DFT results

Formula	Symmetry	Method	Result
Ba3NaO9Pu2	Cm, monoclinic	r²SCAN	NN Pu–O separation 1.96 Å; NN Na–O separation 2.32 Å; NN Ba–O separation 2.71 Å
Ag3RbS2	C2/m, monoclinic	r²SCAN	C11 72.0 GPa; C12 26.3 GPa; C13 22.4 GPa; C22 66.3 GPa; C23 25.0 GPa; C33 48.2 GPa